Calculated properties

Within EAM (force field), Au$_6$Cu (I4/mmm, No. 139) (remark: doubtful: the cells may differ in a second way, such as a distortion that only some of them made, so their differences needn't come from the stated change) is found to have a cell volume V (14 atoms) of 227.6 Å³ and a volume per atom of 16.26 Å³. Within r2SCAN, TiTaVC$_2$ (R3m, No. 160) is found to have a volume of the unit cell (hexagonal axes, 15 atoms) of 172.3 Å³. CoF2 (P42/mnm) was studied in PET-OMat-S (machine-learned potential), where its conventional cell volume (6 atoms) equals 72.68 Å³. Within r2SCAN, NiMn2Cr2O8 (P-1) is found to have a cell volume (13 atoms) of 124.9 Å³ and a volume per atom of 9.610 Å³.